Calculated properties

formula  symmetry  functional  result
Pt2CuGa  P4/mmm, #123  HISS  unit cell volume 55.46 Å³; number of atoms in the cell 4; volume per atom 13.87 Å³
Pd2BeSi  P21, #4  r2SCAN  unit cell volume (8 atoms) 101.2 Å³